Calculated properties

TaNi4 (No. 166) was studied in GGA-PBEsol, where its density of states within about 0.2 eV of the Fermi level equals 1.553 states/eV per atom, its spin polarisation near the Fermi level equals -50.33 %, its shear modulus (Hill average) equals 67.94 GPa, its Young's modulus (Hill average) equals 183.2 GPa, its elastic constant C11 equals 297.1 GPa and its elastic constant C12 equals 166.7 GPa.
Within r²SCAN + SOC, valence-band holes in Al2MoO6 (No. 136) (remark: The undoped crystal's own electrons and holes change the coefficient by 10 μV/K or more up to 10¹⁸ per cm³ at 900 K, and the second set's often at heavier doping and lower temperature too. Those values hang on the gap, and on giving electrons and holes the same relaxation time. r2SCAN usually makes a gap too narrow. HSE06 gives these bands a gap of 2.21 eV) is found to have a Seebeck coefficient at 300 K (doping 1e+18 per cm³) of 565 μV/K, a Seebeck coefficient at 300 K (doping 1e+19 per cm³) of 368 μV/K, a Seebeck coefficient at 300 K (doping 1e+20 per cm³) of 180 μV/K and a Seebeck coefficient at 300 K (doping 1e+21 per cm³) of 49 μV/K.
NaMnS2 (No. 31) was studied in r²SCAN, where its volume equals 19.0 Å³/atom.
Within r²SCAN, the Sc3AuO (100) surface (No. 140) is found to have a work function of 2.65 eV.
NiAuCu2 (R3m) was studied in AM05, where its density of states within about 0.2 eV of the Fermi level equals 0.596 states/eV per atom, its mean Fermi velocity equals 4.929 10⁵ m/s, its spin polarisation near the Fermi level equals -19.05 % and its largest spin moment on one atom equals 0.196 μB.
Within r²SCAN+rVV10 with HSE06 band edges, a tellurium interstitial in ordered Mg0.125Cd0.875Te (No. 216) is found to have a zero phonon line (electron capture at charge +1) of 1.37 eV, a relaxation energy (electron capture at charge +1) of 0.18 eV, a mean phonon energy (electron capture at charge +1) of 20 meV, a lower bound on the Huang Rhys factor (electron capture at charge +1) of 9.2, a classical barrier to nonradiative capture (electron capture at charge +1) of 1.98 eV and an emission peak if radiative (electron capture at charge +1) of 1.19 eV.
Sc3AlN4 (P2/m) (+1.5% biaxial strain in the (100) plane) was studied in r²SCAN, where its longest distance from N to its first shell of neighbours equals 2.291 Å and its strain normal to the (100) plane equals -0.816 %.
Within r²SCAN, Sc2ZrN2 (Immm) is found to have a permittivity at 633 nm (ε1) of -2.4 and a permittivity at 633 nm (ε2) of 15.